* NbAg4S2 (P321): r²SCAN+rVV10 E_f -0.52 eV atom⁻¹
* beta-SrCN2 (R-3m): DFT-PBEsol E_f -0.88 eV atom⁻¹; vs expt.: SrCN2 (phase not stated): formation enthalpy -72.5 kcal/mol (298 K)
* K2Ni2Te2F (I4/mmm): r²SCAN+rVV10 E_f -0.87 eV atom⁻¹
* Li5AsS4Br2 (Amm2): hybrid DFT (HSE06) E_f -1.15 eV atom⁻¹
* Li4Sr3V2N6 (lithium strontium vanadium nitride) (C2/m): r²SCAN+rVV10 E_f -1.04 eV atom⁻¹
* intermetallic SrMg2Bi2 (P-3m1): DFT (r2SCAN) E_f -0.76 eV atom⁻¹
* VZrTi2N4 (P4/mmm): PET-OMat-S (machine-learned potential) E_f -1.55 eV atom⁻¹
* In2Ga4O9 (indium gallium oxide) (C2/c): DFT (r2SCAN) E_f -1.95 eV atom⁻¹
* CsCr2NSe2 (Pmm2): DFT-PBE E_f -0.64 eV atom⁻¹
* KFe3SiO7 (P3): DFT (r2SCAN) E_f -2.07 eV atom⁻¹
* KYBeSe3 (potassium yttrium beryllium selenide) (Cmcm): r²SCAN+rVV10 E_f -1.63 eV atom⁻¹
* MoAlN2 (molybdenum aluminum nitride) (P3m1): PET-OMat-S (machine-learned potential) E_f -0.71 eV atom⁻¹
* Hf5Sn2Se12 (C2/m): r²SCAN+rVV10 E_f -1.29 eV atom⁻¹
* Zr3P2Te (P63/mmc): DFT (r2SCAN) E_f -1.36 eV atom⁻¹
* LiZnP (F-43m): PET-OMat-S (machine-learned potential) E_f -0.57 eV atom⁻¹
* Gd2Ni3B6 (Cmmm): DFT (r2SCAN) E_f -0.56 eV atom⁻¹